{"compound": "ordered Hf₀.₅Zr₁.₅Cu", "space_group": "P4mm, #99", "method": "DFT (PBEsol)", "density of states within about 0.2 eV of the Fermi level [states/eV per atom]": 0.590}